First-principles data

1. tetragonal AlTc2Zr3 (P4/mmm, no. 123): r²SCAN unit cell volume (6 atoms) 109.3 Å³, volume per atom 18.22 Å³